Computed values

HSE06 hybrid DFT gives K₂(ClF₄)(HF₂) [P2₁/c, monoclinic] a calculated lowest direct bandgap of 5.94 eV, a mass density of 2.27 g/cm³ and an E_hull (compound itself excluded from the hull) of 5 meV atom⁻¹. r2SCAN meta-GGA gives ordered Na₀.₂Li₀.₈F [I4/m, tetragonal] a mass density of 2.72 g/cm³, an E_hull (compound itself excluded from the hull) of 40 meV atom⁻¹ and a cohesive energy of 4.27 eV/atom.